DFT-r2SCAN run on AlIn₂N₂ in P2₁/c finished: magnetic moment = 0.00 μB per atom